Crystal; Space group; Case; Functional; Remark; Result
BaGd2S4; Pnma; at 300 K; r2SCAN+rVV10; -; "lattice thermal conductivity 3.2 W/mK; lattice thermal conductivity without isotope scattering 3.3 W/mK; κ_lat (grain size 100 nm) 2.1 W/mK; thermal diffusivity of the lattice 2.2 mm²/s; isochoric heat capacity Cv 1.49 MJ/(m³ K); mode-heat-capacity-weighted average anharmonic linewidth as a percentage of frequency 1.8"
SrLa2InO; P4/mmm; -; r2SCAN+rVV10; -; "Vzz at the Sr nucleus -2.87 ×10²¹ V/m²; electric field gradient asymmetry η at the strontium nucleus 0.00; absolute value of the nuclear quadrupole coupling constant of strontium 21.2 MHz; highest Sr NQR frequency 3.53 MHz; Vzz at the La nucleus -10.4 ×10²¹ V/m²; electric field gradient asymmetry η at the lanthanum nucleus 0.25"
M-LiTa3O8(110)/tetragonal InGaAs2(100) [zincblende (110)] junction, coincidence cell 2; -; -; r2SCAN+rVV10 with HSE06 band edges; -; "barrier height for holes going from the film to the substrate -3.50 eV; barrier height for electrons going from the substrate to the film 0.846 eV"
BaCu4Sb2; R-3m; -; PET-MAD-S 1.6 (machine-learned potential); -; "C11 75.23 GPa; C12 92.59 GPa; C13 39.74 GPa; C33 112.7 GPa; C44 -541.7 GPa"
Si2N2O; Cmc21; vacancy of O next to a vacancy of O; DFT (r2SCAN); v_O–v_O(+4) may not be converged; metastable transition level (4+/3+) above Ev -0.03 eV
YScPd4Zn2; R-3m; -; DFT (r2SCAN); -; "shortest Sc–Pd bond length 2.62 Å; shortest Pd–Zn bond length 2.67 Å; shortest Y–Pd bond length 2.91 Å"
Mo4Cu3Pt; Fmm2; -; LAK; -; average DOS within approximately ±0.2 eV of the Fermi level 0.607 states/eV per atom
AuVCl6; P-1; -; r2SCAN+U+rVV10; -; average volume per atom 25.2 A^3/atom
La2In3N5; Cm; -; DFT (r2SCAN); -; ΔEf -0.57 eV per atom
KFeO3; R3; -; mBJ; -; net magnetization 0.00 μ_B/atom
Sc2MgPd2Zn2; C2/m; -; DFT (r2SCAN); -; "average partial charge on scandium by Bader partitioning 1.55 e; average partial charge on magnesium by Bader partitioning 1.51 e; average partial charge on palladium by Bader partitioning -1.86 e; average partial charge on zinc by Bader partitioning -0.45 e"
La2CrNi3As4; P-4m2; -; DFT (r2SCAN); -; "C11 174 GPa; C12 73.5 GPa; C13 81.9 GPa; C33 170 GPa; C44 67.4 GPa; C66 41.1 GPa"
Ca2In3Ga; P3m1; -; DFT (r2SCAN); -; "C11 98.6 GPa; C12 39.2 GPa; C13 18.5 GPa; C33 78.9 GPa; C44 43.2 GPa; C14 3.3 GPa"
Tl3Y2NpTe6; C2/m; -; r2SCAN+rVV10; -; CBM effective mass 0.58 m_0
zinc-blende beryllium sulfide; -; Al on the Be site; hybrid DFT (HSE06); -; "donor level (+/0) above Ev 3.99 eV; donor level (+/0) below Ec 0.10 eV"
La5Nd2O10; P63/mmc; -; DFT (r2SCAN); -; mass per unit volume 6.80 g cm⁻³